{"compound": "C14H8Cl2CuO4", "space_group": "P21/c, no. 14", "method": "r²SCAN+rVV10", "electron density of states mass [m_e]": 13, "effective density of conduction states at 300 K [per cm³]": 1.1e+21, "distance to the next conduction band of its spin [eV]": 0.46, "hole mass [m_e]": 6.6, "hole density of states mass [m_e]": 4.3, "effective density of valence states at 300 K [per cm³]": 2.3e+20}
{"compound": "film of tetragonal CdZnTe2 (100) [zincblende (110)] on cubic C (110)", "method": "r²SCAN+rVV10 with HSE06 band edges", "conduction offset (film less substrate) [eV]": -3.58}
{"compound": "LiScS2", "space_group": "R-3m, no. 166", "system": "temperature: 300, grain: 20", "method": "Boltzmann equation in PET-MAD, on a structure that the potential relaxed and DFT didn't", "mean lattice thermal conductivity in grains of 20 nm at 300 K by the Boltzmann equation in a learned potential [W/(m K)]": 3.32}
{"compound": "Rb3PdF5", "space_group": "P4/mbm, no. 127", "system": "electron carriers", "method": "HSE06 with spin–orbit coupling", "remark": "The electrons are so heavy that they may hop rather than move in bands, which the calculation assumes", "Seebeck coefficient at 900 K (doping 1e+18 per cm³) [μV/K]": -803, "Seebeck coefficient at 900 K (doping 1e+19 per cm³) [μV/K]": -604, "Seebeck coefficient at 900 K (doping 1e+20 per cm³) [μV/K]": -405, "Seebeck coefficient at 900 K (doping 1e+21 per cm³) [μV/K]": -200}
{"compound": "ScInN2", "space_group": "R-3m, no. 166", "system": "at 15 GPa", "method": "r2SCAN", "lattice constant a [Å]": 3.198, "lattice constant c [Å]": 15.32, "density [g/cm³]": 6.894, "mean distance to the nearest neighbour [Å]": 2.229, "shortest distance from In to its first shell of neighbours [Å]": 2.277, "longest distance from In to its first shell of neighbours [Å]": 2.277}
{"compound": "Ac(OH)S", "space_group": "P3m1, no. 156", "method": "r2SCAN", "field gradient Vzz (H) [×10²¹ V/m²]": 3.95, "field gradient's asymmetry (H)": 0.00, "quadrupole coupling size (H) [MHz]": 0.273, "highest NQR line (H) [MHz]": 0.205, "field gradient Vzz (S) [×10²¹ V/m²]": -0.98, "field gradient's asymmetry (S)": 0.00}
{"compound": "film of trigonal Te (10-10) on TiO2 (100) (P42/mnm)", "method": "r²SCAN+rVV10 with HSE06 band edges", "valence offset (film less substrate) [eV]": 3.07, "conduction offset (film less substrate) [eV]": 0.10}
{"compound": "Li4UO5", "space_group": "I4/m", "system": "(110) surface, 14.2 Å film", "method": "HSE06", "surface energy [J/m2]": 0.48}
{"compound": "CuAlSeS", "space_group": "I212121, no. 24", "system": "vacant S site (VS), in the growth that favours it most", "method": "r²SCAN with HSE06 band edges", "formation energy with Fermi level at valence band top (charge +2) [eV]": 1.11, "formation energy with Fermi level at valence band top (charge 0) [eV]": 2.13, "formation energy with Fermi level at valence band top (charge -1) [eV]": 4.06, "formation energy with Fermi level at valence band top (charge -2) [eV]": 6.43, "formation energy with Fermi level at valence band top (charge -3) [eV]": 9.92}
{"compound": "NiIr2Ge3", "space_group": "R-3c, no. 167", "method": "r2SCAN", "plasma frequency [eV]": 5.35, "rms Fermi velocity [×10⁵ m/s]": 6.86, "resistivity times mean free path [×10⁻¹⁶ Ω m²]": 12.4, "lowest plasma frequency [eV]": 4.44, "highest plasma frequency [eV]": 5.75, "resistivity times mean free path along best axis [×10⁻¹⁶ Ω m²]": 11.0}
{"compound": "Ag2GeTe3", "space_group": "Imm2, no. 44", "method": "r²SCAN+rVV10", "states at Fermi level with spin-orbit coupling [per eV per atom]": 0.16}
{"compound": "Ba6Co5O15", "space_group": "P1, no. 1", "method": "r²SCAN+U", "net moment [μB/atom]": 0.12}
{"compound": "film of hexagonal BN (0001) on tetragonal Ba3In2O6 (001)", "method": "r²SCAN+rVV10 with HSE06 band edges", "valence offset (film less substrate) [eV]": -1.39, "conduction offset (film less substrate) [eV]": 2.01}
{"compound": "NaTlBr4", "space_group": "Cmcm", "method": "r²SCAN+rVV10 shifted to the HSE06 gap", "calculated onset above band gap [eV]": 0.08, "onset of direct absorption at 10 per μm [eV]": 3.22, "direct absorption at 589 nm [per μm]": 0.00, "efficiency of an ideal solar cell 0.5 μm thick by direct absorption [%]": 8.2}
{"compound": "Sc4IrCo2", "space_group": "R-3m, no. 166", "system": "(0001) facet, 14.2 Å film", "method": "PBEsol", "work function [eV]": 2.89}
{"compound": "Mg2Au6Sn", "space_group": "C2/m, no. 12", "method": "r2SCAN", "absorption of a small sphere in water (400 to 700 nm) [μm²/μm³]": 16, "absorption of a small sphere in water (700 to 1350 nm) [μm²/μm³]": 3.1}